DFT results

| crystal | symmetry | functional | absorption of a small sphere in water (400 to 700 nm) [μm²/μm³] | absorption of a small sphere in water (700 to 1350 nm) [μm²/μm³] |
|---|---|---|---|---|
| Ag4PtMg5 | P4/mmm | r²SCAN | 15 | 2.3 |
| MgLaCa2N | P4/mmm | r2SCAN+rVV10 | 19 | 12 |
| AlRu2Y2 | Immm | r²SCAN | 14 | 5.1 |
| GaMoZr | Imma | r²SCAN | 13 | 4.0 |
| CuNi2 | I4/mmm | r²SCAN | 16 | 3.1 |
| Pd8Sn2Bi | Immm | r²SCAN | 21 | 4.7 |
| Zn3AgSc4 | R-3m | r²SCAN | 20 | 9.3 |
| Sn2Pt2Rh4B | I4/mmm | r²SCAN | 13 | 2.1 |
| CuPtZrHf | Amm2 | r²SCAN | 18 | 4.7 |
| Pd6IrMn | Fm-3m | r²SCAN | 17 | 2.8 |
| Y6InAs2Te3 | C2/m | r2SCAN+rVV10 | 14 | 11 |
| InAu4La5 | P4/mmm | r²SCAN | 28 | 6.2 |
| Zn3RuSc2 | P63/mmc | r²SCAN | 15 | 5.7 |
| Cu3SrGe2 | C2/m | r²SCAN | 22 | 6.6 |
| RuSc2GeSi | C2/m | r²SCAN | 13 | 5.4 |
| PtSrSb | P-6m2 | r2SCAN+rVV10 | 22 | 6.2 |
| GaPd2Mg | Cmcm | r²SCAN | 36 | 2.1 |
| ordered Hf0.75Zr0.125Ti0.125 | Amm2 | r²SCAN | 12 | 4.2 |
| Ga3Nb2Zr3 | P63/mcm | r²SCAN | 14 | 4.1 |
| AuSn4As2 | P-1 | r2SCAN+rVV10 | 12 | 3.3 |
| Rh6MgSiP3 | P-6m2 | r²SCAN | 12 | 5.4 |
| ZnMg14Sb | Amm2 | r²SCAN | 6.3 | 1.5 |
| ZnRuCoGe | F-43m | r²SCAN | 19 | 5.1 |
| IrCr4V5 | P4/mmm | r²SCAN | 7.3 | 4.2 |
| Ga3Pt2IrLa3 | P-62m | r²SCAN | 17 | 6.5 |
| Cu4Sr2GeSi3 | P-4m2 | r²SCAN | 27 | 5.6 |
| Mo2IrPt | Pmm2 | r²SCAN | 6.7 | 4.1 |
| Al4AuRhSr2 | Amm2 | r²SCAN | 25 | 6.8 |
| Ag2PdY | Cmcm | r²SCAN | 24 | 5.0 |
| PtRh2La6N | R3 | r²SCAN | 17 | 6.8 |
| AuPt4Y2Ge3 | P-4m2 | r²SCAN | 19 | 6.5 |
| Zn2Ga4Al3 | P3m1 | r²SCAN | 1.5 | 0.40 |